r2SCAN run on HfRh₂IrB (P4/mmm) finished: field gradient's asymmetry (Hf) = 0.00